Simulation summary

| crystal | symmetry | system | theory | HSE06 lattice thermal conductivity κ_lat at 300 K, averaged over x, y and z [W/mK] | lowest directional lattice thermal conductivity at 300 K from the Boltzmann transport equation with HSE06 [W/mK] | κL,max/κL,min at 300 K (HSE06, BTE) | mean frequency-normalised phonon linewidth at 300 K from HSE06 Boltzmann transport [%] | HSE06 BTE fraction of phonon thermal conductivity arising from intermode tunneling at 300 K [%] |
|---|---|---|---|---|---|---|---|---|
| CuBe2BS4 | P-42m | temperature: 300 | Boltzmann equation in the hybrid HSE06 | 20.9 | 20.73 | 1.02 | 0.71 | 0.76 |